Calculated properties

tetragonal Sr₄PbO₅ in #79 | r²SCAN | conventional cell volume (20 atoms) 346.6 Å³ | volume per atom 17.33 Å³
hexagonal Ni₈AgAu₃ in #187 | optPBE-vdW | conventional cell volume 164.5 Å³ | number of atoms in the cell 12